tetragonal Ti<sub>2</sub>MnIr<sub>2</sub>AgAl<sub>2</sub> (P-4m2)
functional: r²SCAN
quadrupole coupling size (Al): 2.04 MHz
highest NQR line (Al): 0.599 MHz

tetragonal LaRhSbO (P4/nmm)
functional: r²SCAN
quadrupole coupling size (O): 0.374 MHz
highest NQR line (O): 0.112 MHz

trigonal LiHgGaF<sub>6</sub> (P-31c)
functional: r²SCAN
quadrupole coupling size (Ga): 3.38 MHz
highest NQR line (Ga): 1.69 MHz
field gradient Vzz (F): 9.78 ×10²¹ V/m²
field gradient's asymmetry (F): 0.58

Na3LiTh2S6 (C2/m)
functional: r²SCAN
quadrupole coupling size (Th): 778 MHz
highest NQR line (Th): 233 MHz

monoclinic FrAg<sub>2</sub>AuS<sub>2</sub> (C2/m)
functional: r2SCAN+rVV10
quadrupole coupling size (S): 6.91 MHz
highest NQR line (S): 3.87 MHz

hexagonal Ba<sub>10</sub>Bi<sub>3</sub>Sb<sub>3</sub> (P-62m)
functional: r2SCAN+rVV10
quadrupole coupling size (Sb): 98.2 MHz
highest NQR line (Sb): 28.9 MHz

ScPtGaSi (Cmc21)
functional: r²SCAN
quadrupole coupling size (Ga): 10.6 MHz
highest NQR line (Ga): 5.54 MHz
field gradient Vzz (Si): 1.60 ×10²¹ V/m²

Ca3Mg2Ag3 (P63/mcm)
functional: r²SCAN
quadrupole coupling size (Mg): 1.39 MHz
highest NQR line (Mg): 0.418 MHz
field gradient Vzz (Ag): 8.86 ×10²¹ V/m²
field gradient's asymmetry (Ag): 0.05